Simulation summary

Formula & Symmetry & Method & Remark & Result \\
\hline
NiAl2(P2S6)S2 & C2/m & r2SCAN+rVV10 & - & average volume per atom 19.9 A^3/atom \\
orthorhombic ZnPdZr & Immm & r²SCAN & - & average partial charge on zirconium by Bader partitioning 1.30 e; average partial charge on palladium by Bader partitioning -1.08 e; average partial charge on zinc by Bader partitioning -0.23 e \\
monoclinic PdNb$_{2}$Se$_{2}$S$_{4}$ & C2/m & r2SCAN + SOC & The undoped crystal's own electrons and holes change the coefficient by 10 μV/K or more up to 10²¹ per cm³ at 300 K, up to 10²¹ at 600 K and up to 10²¹ at 900 K, and the second set's often at heavier doping and lower temperature too. Those values, of which some even have their sign reversed, hang on the overlap, and on giving electrons and holes the same relaxation time. r2SCAN can close a real gap & intrinsic S(300 K) along the σ$_{max}$ axis -6 μV/K; intrinsic S(600 K) along the σ$_{max}$ axis -11 μV/K; intrinsic S(900 K) along the σ$_{max}$ axis -14 μV/K; S (undoped, second-best conducting axis, 600 K) -25 μV/K; S (undoped, second-best conducting axis, 900 K) -35 μV/K \\
orthorhombic Au$_{3}$PdCa$_{4}$ & Pmm2 & r²SCAN & - & elastic tensor component C$_{44}$ 28.4 GPa; elastic tensor component C$_{55}$ 19.1 GPa; elastic tensor component C$_{66}$ 28.9 GPa \\